Q: What does r2SCAN meta-GGA give for Hf₂Al₃Ge₂ [C2/m, monoclinic]?
A: The Hf-5d N(EF) per eV per Hf atom is 0.71, the Al-3p N(EF) per eV per Al atom is 0.19, the Ge-4s N(EF) per eV per Ge atom is 0.042 and the Ge-4p N(EF) per eV per Ge atom is 0.17.

Task: estimate the r2SCAN meta-GGA result for Ca₂FeCo₃Si₂P₂ [C2, monoclinic] (ε_biax = +2.4% in the (001) plane, all other strains zero) (remark: without LO-TO splitting).
Answer: highest-frequency Γ mode without LO–TO splitting 395 cm⁻¹

Task: estimate the HISS result for Au₃Cu₇ [C2/m, monoclinic].
Answer: calculated electronic band gap 0.00 eV

Task: estimate the r2SCAN meta-GGA result for AlPO₄ [C2, monoclinic].
Answer: electron mass parallel to the b-axis 0.58 m₀ and effective mass of electrons in the plane perpendicular to that direction 0.60 m₀

Task: estimate the r2SCAN and r2SCAN+rVV10 result for AgIn₅Te₈ [P4̄2m, tetragonal].
Answer: largest ωLO among the polar modes 191 cm⁻¹

Q: What does the bands' velocities (r2SCAN, with PBEsol's spin-orbit correction) give for Sc₃HgO [Pm3̄m, cubic] (spin-orbit: if heavy)?
A: The ħω_p (r²SCAN) is 2.94 eV.

Q: What does r2SCAN+D4 give for Ba₂HgO₂Br₂ [C2/m, monoclinic] (uniaxial strain ∥ [001]: +1.2%)?
A: The strain-induced change in total energy is 0.523 meV atom⁻¹ and the uniaxial tensile stress (negative in compression) is 0.523 GPa.

Task: estimate the r2SCAN+U result for Fe₂(HPO₃)F₂ [Pnma, orthorhombic].
Answer: conduction-band effective mass 43.00 m₀

Task: estimate the r2SCAN + spin-orbit coupling result for hole transport in AuSbF₆ [Fm3̄m, cubic] (remark: The undoped crystal's own electrons and holes change the coefficient by 10 μV/K or more up to 10²⁰ per cm³ at 600 K and up to 10²⁰ at 900 K, and the second set's often at heavier doping and lower temperature too. Those values, of which some even have their sign reversed, hang on the gap, and on giving electrons and holes the same relaxation time. r2SCAN usually makes a gap too narrow. HSE06 gives these bands a gap of 1.70 eV).
Answer: Seebeck coefficient α for a doping density of 1e+18/cm³ at 300 K 786 uV/K, Seebeck coefficient α for a doping density of 1e+19/cm³ at 300 K 594 uV/K, Seebeck coefficient α for a doping density of 1e+20/cm³ at 300 K 395 uV/K and Seebeck coefficient α for a doping density of 1e+21/cm³ at 300 K 195 uV/K

Task: estimate the r2SCAN+rVV10 result for Cmcm TiSi₂ (021) grown on F4̄3m AlP (110).
Answer: smallest cross-interface atomic separation 2.23 Å and interface dipole barrier 0.428 eV

Q: What does SevenNet-l3i5 (machine-learned potential) give for Y₆Ga₃O₂ [I4/mmm, tetragonal]?
A: The C44 is 14.04 GPa, the isotropic Poisson ratio (VRH) is 0.350, the polycrystalline longitudinal elastic wave velocity vl is 4.613 km/s, the transverse acoustic velocity vT in polycrystalline form is 2.213 km/s and the Debye temperature ΘD from the average sound velocity is 260.5 K.

Task: estimate the r2SCAN+rVV10 result for SrSn₂Br₆·5H₂O [C2/c, monoclinic].
Answer: volume per atom 16.5 Å3/atom

Task: estimate the HSE06 hybrid DFT result for the (001) surface of Cu₂V₂O₇ [P1̄, triclinic] (Cu-terminated, with O beneath, from the bulk band edges).
Answer: surface electron affinity χ 4.38 eV

Q: What does r2SCAN meta-GGA give for Zn2(TeO3)F2 [Pnma] (at 300 K)?
A: The lattice thermal conductivity κL in the a direction is 2.2 W/m·K, the LTC along the b-axis is 3.5 W/m·K and the lattice part of the thermal conductivity along c is 2.1 W/m·K.

Task: estimate the HSE06 hybrid DFT result for Rb₃Np₂ZrS₆ [C2/m, monoclinic].
Answer: calculated electronic band gap 0.16 eV

Task: estimate the r2SCAN+rVV10 result for Na₂BiInBr₆ [R3, rhombohedral].
Answer: energy above hull (E_hull) 62 meV atom⁻¹, cohesive energy of the solid 2.81 eV/atom, ρ 4.30 g/cc and energy of formation including the spin-orbit interaction -1.131 eV/atom

Task: estimate the Eliashberg theory (on r2SCAN's linear response, with PBEsol's spin-orbit correction) result for Sc₅AsTe₅ [C2/m, monoclinic].
Answer: r2SCAN electronic specific heat coefficient γ, including any spin-orbit correction 13.72 mJ/(mol K²), anisotropic Eliashberg Tc with the r2SCAN functional (incl. SOC correction, if any) 0.0 K, r2SCAN e-ph coupling parameter λ (incl. SOC correction, if any) 0.24, isotropic Eliashberg Tc (r2SCAN, SOC-corrected where applicable) 0.0 K, electron–phonon coupling constant times mean square phonon energy 88.8 meV² and logarithmic average phonon frequency ω_log in r2SCAN, including any spin-orbit correction 15.8 meV

Task: estimate the r2SCAN meta-GGA result for La3MgAl8 [P-4m2].
Answer: volume per atom 21.7 Å3/atom

Q: What does r2SCAN+rVV10 give for Ca₂GeS₄ [Pnma, orthorhombic]?
A: The mean phonon frequency ⟨ω⟩ for Ca atoms is 179 cm⁻¹, the mean phonon frequency ⟨ω⟩ for Ge atoms is 212 cm⁻¹ and the mean phonon frequency ⟨ω⟩ for S atoms is 235 cm⁻¹.

Task: estimate the r2SCAN meta-GGA result for Pa₂AsN₂ [P3̄m1, trigonal].
Answer: Pa-6d N(EF) per eV per Pa atom 0.17, Pa-5f N(EF) per eV per Pa atom 0.67, As-4s N(EF) per eV per As atom 0.002, As-4p N(EF) per eV per As atom 0.021 and N-2p N(EF) per eV per N atom 0.020

Q: What does DFT (PBEsol) give for Ti₂GaSb₃ [P4̄m2, tetragonal]?
A: The lowest optical phonon frequency at Γ (imaginary shown as negative) is 89.89 cm⁻¹.

Q: What does r2SCAN+U+rVV10 give for ordered Rb₀.₅K₀.₅MnBr₃ [C2/c, monoclinic]?
A: The critical temperature for antiferromagnetic order is 7.9 K, the MFA critical temperature Tc is 42 K, the Curie-Weiss temperature θCW is -44 K, the magnon bandwidth is 4.3 meV, the maximum magnon velocity is 2.6 km/s and the minimum spin-wave velocity is 0.29 km/s.

Q: What does r2SCAN meta-GGA give for HfTa₃C₂ [C2/m, monoclinic]?
A: The electronic density of states near the Fermi level (within about 0.4 eV) is 0.452 states/eV per atom.

Q: What does r2SCAN+U give for YGa₈V₇O₂₄ [P3̄m1, trigonal]?
A: The formation energy from the elements is -2.40 eV/atom.